First-principles data

We ran r2SCAN on RbLiCmO$_3$ (Cmcm, No. 63) and found that its net moment is 6 μB per formula unit, its magnetisation is 0.73 T and its spin polarisation at Fermi level is 100 %.
When Sr2PdCmO6 (P21/c) is calculated with r2SCAN, the net moment is 6 μB per formula unit, the magnetisation is 0.50 T and the spin polarisation at Fermi level is 100 %.
We ran r2SCAN on Cm$_2$RuH$_6$ (Fm$\bar{3}$m, No. 225) and found that its net moment is 14.97 μB per formula unit, its magnetisation is 1.83 T and its spin polarisation at Fermi level is 10 %.